Calculated properties

- niobium diboride (P63/mmc, No. 194): r²SCAN theoretical density 6.03 g/cm^3, energy relative to competing phases 496 meV per atom, cohesive energy of the solid 6.53 eV/atom, DOS(EF) 0.48 per eV per atom; vs lab value: NbB2 (P6/mmm): cohesive energy = 6.943 eV per atom (derived from formation enthalpy at 298 K); NbB2 (ε, hexagonal, P6/mmm): density = 7 g/cm³ (theoretical density from lattice)
- Sr2CoSeO6 (Fm-3m): r²SCAN ΔHf -1.9 eV/atom
- Hg7F13 (P4/mmm, No. 123): r²SCAN theoretical density 9.46 g/cm^3, energy relative to competing phases 122 meV per atom, cohesive energy of the solid 2.20 eV/atom, DOS(EF) 0.11 per eV per atom
- U3Ir4Ge4 (Immm): PBEsol mean atomic volume 18 Å³/atom
- Ba2ZrPbO6 (P4/mmm), P4/mmm order with 33% unlike pairs: PBE computed band gap 0.2 eV
- Cu3K3As2 (R-3m, No. 166): HSE06 computed direct band gap 2.03 eV, theoretical density 3.75 g/cm^3, energy relative to competing phases -46 meV per atom
- K2TlInTe4 (I-42m): HSE06 computed direct band gap 1.36 eV
- Hf2Sc (Fd-3m, No. 227): PBE theoretical density 9.14 g/cm^3, energy relative to competing phases 348 meV per atom, cohesive energy of the solid 5.31 eV/atom, DOS(EF) 2.94 per eV per atom
- NdCoO3 (R-3c): HSE06 (remark: 4f levels left out) computed direct band gap 2.84 eV
- SnCoF4 (C2/c, No. 15): r2SCAN+U theoretical density 5.22 g/cm^3
- IrTaSi2 (Pmn21, No. 31), (100) surface plane, 4.1 Å thick: PBEsol E_vac − E_VBM 4.8 eV
- chromium tetraboride (Pnnm, No. 58): r2SCAN, from the optical spectrum free-carrier plasma frequency ωp 2.20 eV
- Ir2ZrThSb2 (Pmn21, No. 31): r2SCAN+D4 energy relative to competing phases 28 meV per atom
- LiZnAlF6 (P2): r²SCAN theoretical density 3.96 g/cm^3, energy relative to competing phases 25 meV per atom, cohesive energy of the solid 4.60 eV/atom
- AlRh2Sc (Fm-3m, No. 225), compare: mixture: BEEF-vdW against the same mixture E(compound) − E(competing-phase mixture) in BEEF-vdW -23 meV per atom
- CrCu3NaS4 (P-43m, No. 215): r²SCAN ΔHf -0.6 eV/atom